First-principles data

* Sc$_2$VTe$_5$ [C2/c, No. 15]: r2SCAN+rVV10 formation energy per atom -0.98 eV per atom
* VCo$_6$Zn$_5$ [Cmmm, No. 65]: r2SCAN meta-GGA formation energy per atom 0.01 eV per atom
* Tl3Co2Cl8 [C2/m]: r2SCAN+U+rVV10 formation energy per atom -0.98 eV per atom
* ScAlO$_3$ [R$\bar{3}$, No. 148]: r2SCAN meta-GGA formation energy per atom -3.51 eV per atom